LaHf2N3 (P-3m1, trigonal) / DFT-r2SCAN / convex hull distance ΔE_hull: 0.0 meV atom⁻¹ / E_coh: 7.02 eV atom⁻¹ / N(EF): 0.23 per eV per atom / Sommerfeld parameter γ from the bare DOS at EF: 3.24 mJ/(mol K²) / density ρ: 11.1 g/cm3 / formation enthalpy with spin-orbit coupling: -1.842 eV atom⁻¹
Cr2FeZnN (P4/mmm) / DFT-r2SCAN / convex hull distance ΔE_hull: 186 meV atom⁻¹ / E_coh: 3.77 eV atom⁻¹ / N(EF): 0.51 per eV per atom / Sommerfeld parameter γ from the bare DOS at EF: 6.05 mJ/(mol K²) / density ρ: 6.71 g/cm3